compound & space group & system & theory & remark & average electron effective mass [m_0] \\
\hline
Pd$_{3}$NiNa$_{3}$O$_{8}$ & C2/m, monoclinic & - & r²SCAN+U & - & 1.40 \\
wolframite-type scandium tantalate & - & +2.4% uniaxial strain along [010], other dimensions held & vdW-DF-C09 & doubtful & 2.19 \\
Os$_{2}$NiBa$_{3}$O$_{9}$ & P-3m1, trigonal & - & r²SCAN+U & - & 5.30 \\
AlLuLi$_{2}$O$_{4}$ & I-42m, tetragonal & - & PBEsol & - & 0.41 \\
Ca$_{3}$NBr$_{3}$ & P2$_{1}$/m, monoclinic & - & r²SCAN+rVV10 & - & 0.72 \\
AlIn$_{4}$As$_{2}$Sb$_{3}$ & Cm, monoclinic & - & HSE06 & - & 0.04 \\
Ca5SiO4(PO4)2 & P212121 & - & r2SCAN & - & 0.59 \\
U$_{2}$RaNa$_{2}$O$_{7}$ & I4/mmm, tetragonal & - & r²SCAN+U & - & 4.70 \\
CsCrN$_{6}$H$_{18}$Cl$_{4}$O$_{8}$ & R-3, rhombohedral & - & r²SCAN+U+rVV10 & - & 17.00 \\
zinc bromide & I4$_{1}$/acd, tetragonal & - & r²SCAN+rVV10 & - & 0.34 \\
Al$_{2}$K$_{2}$SeS$_{3}$ & P1, triclinic & - & PBEsol & - & 0.35 \\
BeScAlSe4 & I-4 & - & LDA & - & 0.85 \\